First-principles data

compound	symmetry	theory	result
LaSO	Cmce	GGA-PBEsol	cell volume 454.1 Å³; number of atoms in the cell 24
orthorhombic CrIr3	#63	GGA-PBEsol	cell volume (Z = 4) 213.3 Å³
tetragonal HfTe	#109	LDA	cell volume 178.8 Å³; number of formula units Z 4; volume per atom 22.35 Å³
TiPd7	I4/mmm	r²SCAN	cell volume (16 atoms) 237.7 Å³